Computed values

Crystal	Symmetry	Theory	Remark	B/G	Longitudinal sound velocity vL [km s⁻¹]	Transverse acoustic velocity [km s⁻¹]	vm [km s⁻¹]	Debye temp. [K]	Theoretical minimum κL [W/m-K]
CaMnNiP₂	No. 119	r2SCAN	metallic, and in good metals electrons carry most of the heat	1.35	5.93	3.62	4.00	480	1.2
O₁₁Pr₂Te₄	No. 15	r2SCAN	-	1.52	4.06	2.40	2.66	316	0.79
H₄MgRb₂	No. 62	r2SCAN	-	1.88	3.19	1.78	1.98	216	0.50
Ge₆MoNb₂	No. 21	r2SCAN	metallic, and in good metals electrons carry most of the heat	1.35	6.19	3.78	4.17	495	1.2